Calculated properties

Q: What does r2SCAN+rVV10 give for C22H18 in P-1, #2?
A: The m* of holes at 4° from the c-axis is 3.6 m_0 and the hole effective mass at 18° from the a axis is 7.8 m_0.

Task: estimate the r²SCAN result for HfMgRh2 in P4/mmm, #123.
Answer: EFG asymmetry (Rh) 0.00

Q: What does r²SCAN give for Al2GaInS6 in C2/c, #15?
A: The 46 component of the elastic stiffness tensor in Voigt notation is 3.8 GPa.

Q: What does r²SCAN give for Sr(PF6)F in P-1?
A: The 44 component of the elastic stiffness tensor in Voigt notation is 23.7 GPa, the 55 component of the elastic stiffness tensor in Voigt notation is 8.8 GPa, the 66 component of the elastic stiffness tensor in Voigt notation is 15.1 GPa, the 14 component of the elastic stiffness tensor in Voigt notation is 2.9 GPa, the 15 component of the elastic stiffness tensor in Voigt notation is 2.6 GPa and the 16 component of the elastic stiffness tensor in Voigt notation is 3.8 GPa.

Task: estimate the r2SCAN with HSE06 band edges result for N on S's site in Mg2ZnSeS2 in Cmc21 (in the growth that favours it most).
Answer: formation energy E_f of the defect with charge +2 for a Fermi level at the top of the valence band 2.52 eV, formation energy E_f of the defect with charge 0 for a Fermi level at the top of the valence band 2.42 eV and formation energy E_f of the defect with charge -1 for a Fermi level at the top of the valence band 3.48 eV

Q: What does r2SCAN+rVV10 give for Ca2Se5Sn2 in Cmc21, #36?
A: The closest Sn–Se contact distance is 2.49 Å and the closest Ca–Se contact distance is 2.96 Å.

Task: estimate the r2SCAN with HSE06 band edges result for a vanadium dopant on a zinc site in kesterite-type Ag2GeS4Zn (at the chemical potential limit most favorable to the defect).
Answer: formation energy E_f of the defect with charge +3 for a Fermi level at the top of the valence band -0.06 eV, formation energy E_f of the defect with charge +2 for a Fermi level at the top of the valence band -0.57 eV, formation energy E_f of the defect with charge +1 for a Fermi level at the top of the valence band -0.45 eV, formation energy E_f of the defect with charge 0 for a Fermi level at the top of the valence band 1.04 eV, formation energy E_f of the defect with charge -1 for a Fermi level at the top of the valence band 3.47 eV and formation energy E_f of the defect with charge -2 for a Fermi level at the top of the valence band 6.04 eV

Q: What does r²SCAN give for HoAlO3 in Pnma?
A: The high-frequency dielectric constant ε∞ (r2SCAN) is 3.82.

Task: estimate the r²SCAN result for CsF6TcTl in P42nm, #102.
Answer: volume magnetization μ0M 0.18 T

Task: estimate the r²SCAN result for AlRuSc2 in Fm-3m, #225.
Answer: calculated VBM–CBM gap 0.0 eV

Task: estimate the r²SCAN result for GaH6La in R-3m, #166.
Answer: elastic stiffness coefficient c11 148.5 GPa, elastic stiffness coefficient c12 34.04 GPa, elastic stiffness coefficient c13 27.98 GPa, elastic stiffness coefficient c33 95.63 GPa and elastic stiffness coefficient c44 1.53 GPa

Q: What does LDA give for CsLi2Sb in R-3m, #166?
A: The ΔHf is -0.7 eV/atom.

Task: estimate the r²SCAN result for Fe5Co6Al in Immm.
Answer: 44 component of the elastic stiffness tensor in Voigt notation 155 GPa, 55 component of the elastic stiffness tensor in Voigt notation 85.8 GPa and 66 component of the elastic stiffness tensor in Voigt notation 155 GPa

Task: estimate the r²SCAN result for BaMg2InSn in P4/nmm.
Answer: closest Mg–Sn contact distance 2.86 Å, closest Mg–In contact distance 2.97 Å and closest Ba–Sn contact distance 3.68 Å

Task: estimate the r2SCAN+U result for AlCuO8P2Rb in P21/c, #14.
Answer: principal EFG component Vzz at the Rb site 2.13 ×10²¹ V/m², EFG asymmetry (Rb) 0.26, magnitude of e²qQ/h at the Rb site 6.88 MHz, highest ν_NQR(Rb) 3.48 MHz, principal EFG component Vzz at the Cu site -17.8 ×10²¹ V/m² and EFG asymmetry (Cu) 0.10

Q: What does HSE give for the Ti 2p3/2 core level of HfO4Ti in P-1, #2?
A: The core-electron binding energy (CEBE) measured from the VB top is 455.13 eV.